Within r2SCAN+U, Ba4FeIr2O10 (space group Cmc21) is found to have a calculated band gap with SOC of 0.00 eV.
Sn₃Sb₂Se₆ (space group P3̄1m) was studied in r2SCAN, where its density of states within about 0.4 eV of the Fermi energy equals 0.138 states/eV per atom.
Within r2SCAN, CaYPdGa (space group F4̄3m) is found to have a DOS at the Fermi level of 0.58 per eV per atom.
CuCd₂GaTe₄ (space group Pmn2₁) was studied in GW (G0W0 from r2SCAN), where its lowest photon energy hν with α ≥ 10 μm⁻¹ equals 2.300 eV, its optical reflectivity at a wavelength of 589 nm equals 28.21 %, its refractive index at a wavelength of 589 nm equals 3.233, its refractive index at a wavelength of 193 nm equals 1.761 and its absorption index k at 193 nm equals 2.231.
cubic HfW₂(110) on A15 Nb₃Au(100), fit 3 was studied in r2SCAN+rVV10, where its work of interfacial separation equals 4.96 J/m², its d_min (film–substrate) equals 2.58 Å and its work function difference (film minus the substrate) equals -0.377 eV.
Within r2SCAN, AgAuTeS₃ (space group P2₁/m) (T = 300 K) is found to have a median mean free path of heat-carrying phonons of 53 nm, a median group velocity vg of the heat carriers of 1.5 km s⁻¹ and a median τ of heat-carrying phonons of 27 ps.
Within r2SCAN, FrClF₄ (space group C2/c) is found to have a square root of the per-axis mean-square displacement (MSD) of Fr at 0 K of 0.049 Å, a square root of the per-axis mean-square displacement (MSD) of Cl at 0 K of 0.061 Å and a square root of the per-axis mean-square displacement (MSD) of F at 0 K of 0.088 Å.
PbNbNO₂ (space group I4cm) was studied in HSE06, where its calculated bandgap equals 2.01 eV.
The (001) surface of GaAlP2 (space group P2/m) (6.5 Å film) was studied in r2SCAN, where its surface energy γ equals 0.70 J/m².
CoNiAgIr (space group Pmm2) (-0.5% [010] uniaxial strain) was studied in SevenNet-l3i5 (machine-learned potential), where its volume equals 13.7 Å^3/atom.
Within r2SCAN+rVV10, hexagonal InN(112̄0) on trigonal MgBe₂N₂(101̄1) is found to have a work of interfacial separation of 1.15 J/m², a d_min (film–substrate) of 1.72 Å and an interface dipole potential step ΔV of 0.490 eV.
full-Heusler Fe₂TaGa was studied in r2SCAN, where its absolute local spin moment on Fe including SOC equals 1.98 μ_B.
Ca₂Zn₆Ge₃ (space group P6̄2m) was studied in r2SCAN, where its hyperbolic spectral bandwidth Δ(ħω) equals 0.11 eV and its mean imaginary part of the interband dielectric function from 800 to 2500 nm equals 16.
Ca₂ScPuO₆ (space group P2₁/c) was studied in r2SCAN+U, where its 3d-projected electron count per Sc site in the occupied bands equals 1.2, its normalized first moment of the occupied Sc 3d projected density of states about the VBM equals -2.77 eV, its 6d-projected electron count per Pu site in the occupied bands equals 1.6, its normalized first moment of the occupied Pu 6d projected density of states about the VBM equals -3.31 eV, its 5f-projected electron count per Pu site in the occupied bands equals 4.6 and its normalized first moment of the occupied Pu 5f projected density of states about the VBM equals -1.63 eV.
VMnF₆ (space group R3̄) was studied in PET-OMat-S (machine-learned potential) (remark: not the ground state), where its elastic constant C44 equals 7.91 GPa, its polycrystalline Poisson's ratio ν (Hill average) equals 0.149, its longitudinal wave speed cL in a polycrystal equals 2.912 km s⁻¹, its polycrystalline transverse sound velocity equals 1.870 km s⁻¹ and its Debye temperature from elastic wave velocities equals 248.4 K.
BaNiAtO₆ (space group C2) was studied in r2SCAN+U, where its effective density of states for holes at T = 300 K equals 2.1e+20 cm⁻³, its VB1–VB2 splitting in the spin channel of the VBM equals 0.76 eV and its energy distance to the opposite-spin VBM equals 0.61 eV.